First-principles data

Formula & Space group & experiment & Method & Result \\
\hline
TbNiCuSi6 & Cmcm & - & r²SCAN & calculated density 5.25 g cm⁻³; density of states at the Fermi level 0.338 per eV per atom \\
C16 Zr2Ni & - & density = 7.234 g/cm³ (single crystal, 293 K) & PBE & calculated density 7.23 g cm⁻³; energy above the convex hull of competing phases -14 meV per atom; crystal binding energy relative to isolated atoms 6.05 eV atom⁻¹; density of states at the Fermi level 1.11 per eV per atom \\
ZrPI & Pmmn & - & r²SCAN+D4 & calculated density 4.57 g cm⁻³; energy above the convex hull of competing phases 116 meV per atom \\
Ba2RuO6 & Fm-3m & - & PBE & calculated density 5.62 g cm⁻³; energy above the convex hull of competing phases 42 meV per atom; crystal binding energy relative to isolated atoms 4.91 eV atom⁻¹ \\